Bi1 Cu2 Sn1 in No. 59
functional: PET-OMat-S (machine-learned potential)
volume of the unit cell (Z = 2): 172.2 Å³

Mo2CoNi2Si4 in P-3m1
functional: PBEsol
cell volume V (9 atoms): 123.3 Å³
volume per atom: 13.70 Å³

B2 Ni2 Pd1 Ru1 in No. 42
functional: PBEsol
cell volume (Z = 4): 239.3 Å³

Cu2 Li1 S4 Sb1 in No. 121
functional: HSE12
volume of the unit cell (16 atoms): 325.8 Å³
volume per atom: 20.36 Å³

Hf2Cu2GeSiBi2 in P-4m2
functional: PET-OMat-S (machine-learned potential)
cell volume (8 atoms): 157.4 Å³
volume per atom: 19.68 Å³

Al1 Ca2 Li1 Si2 in No. 11
functional: r2SCAN
conventional cell volume (Z = 2): 249.7 Å³
volume per atom: 20.81 Å³

Ti3Fe3CN5 in P3m1
functional: r2SCAN
remark: doubtful: the run may have ended in a false, metastable or unconverged electronic or spin state
unit cell volume (Z = 1): 108.4 Å³

Se1 Ti1 in No. 194
functional: TM
unit cell volume (Z = 2): 66.96 Å³

As1 Cs1 K2 in No. 225
functional: r2SCAN
conventional cell volume (16 atoms): 567.0 Å³

Pb1 Se1 Sn1 Te1 in No. 160
functional: PET-OMat-S (machine-learned potential)
cell volume V (hexagonal axes): 379.2 Å³
number of atoms in the cell: 12
volume per atom: 31.60 Å³

C3 Ge1 Nb4 in No. 194
functional: PET-OMAD-S (machine-learned potential)
unit-cell volume: 200.6 Å³
number of atoms in the cell: 16

CdGaSbS in I212121
functional: r2SCAN
unit cell volume: 434.2 Å³
number of formula units Z: 4

N2 Y3 in No. 166
functional: PBEsol
unit cell volume (hexagonal axes): 270.2 Å³
number of atoms in the cell: 15

Sr2Zn15In2 in R-3m
functional: r2SCAN
volume of the conventional unit cell (hexagonal axes, 57 atoms): 994.1 Å³
volume per atom: 17.44 Å³

pyrochlore Y2Ti2O7 in No. 227
functional: RPBE
volume of the unit cell (88 atoms): 1074 Å³
volume per atom: 12.20 Å³

CdSnP2 chalcopyrite
functional: r2SCAN
conventional cell volume (Z = 4): 408.3 Å³
volume per atom: 25.52 Å³